Formula  Space group  Method  Result
orthorhombic Hg₂TeO₃  Pma2  r²SCAN+rVV10  Vzz at the Te nucleus -53.5 ×10²¹ V/m²; EFG asymmetry (Te) 0.10
tetragonal Cu₄SrAsP₂  P4/mmm  r2SCAN  NN P–P separation 2.34 angstrom; NN Cu–P separation 2.39 angstrom; NN Cu–As separation 2.48 angstrom; NN Sr–P separation 3.14 angstrom